Simulation summary

We ran DFT-PBEsol on cristobalite-type BPO<sub>4</sub> (I-4, No. 82) and found that its lattice constant a is 4.385 Å, its c is 6.674 Å, its density is 2.738 g/cm^3 and its mean nearest-neighbor separation is 1.478 Å. Experiment gives BPO4 (I-4) a = 4.33 Å (powder, X-ray diffraction) and a density of 2.76 g/cm³ (high-cristobalite type, flotation).

We ran DFT-r2SCAN on Ba<sub>3</sub>AgAuO<sub>5</sub> (C2/c, No. 15) and found that its electron effective mass for density of states calculations is 8.69 mₑ, its electron effective mass in the lightest direction is 1.80 mₑ, its effective electron mass m<sub>n</sub>* in the direction of largest mass is 29.93 mₑ, its energy separation to the next conduction band at the CBM is 1.33 eV, its m*<sub>DOS</sub>,h is 7.71 mₑ and its lowest hole effective mass in any crystal direction is 0.32 mₑ.

When Mn4SbI5 (P-1) is calculated with r²SCAN+U, the density is 4.18 g/cm^3 and the energy relative to competing phases is 5 meV per atom.

When half-Heusler ScPtSb is calculated with DFT-HSE06, the net magnetization is 0.0 μ_B/atom.